tetragonal NaBF4 (sodium tetrafluoroborate) in #88 by r²SCAN → unit cell volume 256.1 Å³, number of atoms in the cell 24
Tl2PdSe2 in Cmc21 by vdW-DF3-opt2 → cell volume V 533.2 Å³, number of atoms in the cell 20
trigonal CaI2·6H2O in #150 by r2SCAN+rVV10 → unit cell volume 248.8 Å³, number of formula units Z 1
GeBO3 in P21/c by HSE06 → unit cell volume 309.8 Å³, number of atoms in the cell 20, volume per atom 15.49 Å³
orthorhombic Ta8Ga2AlGeC4 in #44 by r²SCAN → cell volume 454.3 Å³, number of atoms in the cell 32, volume per atom 14.20 Å³
monoclinic Ca2InS2I3 in #12 by r2SCAN+rVV10 → volume of the conventional unit cell (32 atoms) 1095 Å³
tetragonal AcAuBi2 in #139 by r2SCAN+rVV10 → conventional cell volume (Z = 8) 944.0 Å³
monoclinic AlSeF in #12 by SevenNet-l3i5+D3(BJ) (machine-learned potential) → volume of the unit cell (12 atoms) 214.4 Å³
luzonite-type In0.25Ga0.75N by GFN1-xTB (tight binding) → conventional cell volume (8 atoms) 110.5 Å³
monoclinic Ti2Ta3C5 in #12 by PET-MAD-S 1.6 (machine-learned potential) → conventional cell volume 215.0 Å³, number of atoms in the cell 20, volume per atom 10.75 Å³
tetragonal Ca4As2S in #122 by r2SCAN+rVV10 → unit cell volume 678.4 Å³, number of atoms in the cell 28, volume per atom 24.23 Å³
hexagonal WAl in #194 by MACE-MPA-0 (machine-learned potential) → cell volume (4 atoms) 62.76 Å³
hexagonal Sc2TiB6 in #191 by r²SCAN → unit cell volume 85.54 Å³, number of atoms in the cell 9
trigonal MoWZr2S8 in #156 by GFN1-xTB (tight binding) (remark: doubtful: it relaxed to a cell whose proportions differ from the given one's by over 8%) → unit cell volume 230.9 Å³, number of formula units Z 1
cubic LiIr2Sb in #225 by r²SCAN → unit-cell volume 233.8 Å³, number of atoms in the cell 16
monoclinic K3Zn2Fe2S6 in #12 by r²SCAN → unit cell volume 615.2 Å³, number of formula units Z 2